Calculations on Sr3P2S8 (space group P-3m1) with hybrid DFT (HSE06) yield a theoretical minimum direct band gap of 2.68 eV and a theoretical SOC-corrected band gap of 2.67 eV.
With DFT (r2SCAN), we obtain for shandite Rh3Sn2S2 (space group R-3m, no. 166) a volume of 17.8 A^3/atom.
Calculations on orthorhombic Al2 Ca1 Ga2 Ir1 (space group Pmma, no. 51) with DFT (r2SCAN) yield a free-carrier plasma energy without interband screening of 3.82 eV, a minimum unscreened plasma energy over polarizations of 3.23 eV, a lowest plasmon energy ħω_pl of 14.94 eV, a solar-weighted absorptance of an optically thick sample of 47 %, a daylight transmission at 10 nm thickness of 15 % and a spectral width of the indefinite-permittivity range of 0.00 eV.
With r2SCAN+rVV10, we obtain for BaCdOPo (space group P63mc) a theoretical lowest direct band-gap energy E_dir of 1.217 eV.